Calculated properties

Calculations on V₂Ti₂La₃Sr₂N₁₀ (I4/mmm, No. 139) (double counting: fixed, bands: pbesol, kelvin: 600) with PBEsol+DMFT at 600 K with a fixed double counting yield a magnetic-ion share of the DMFT DOS at the gap edge where that share is smaller (0 if gapless or if a wide band sets the gap) of 0.00 %.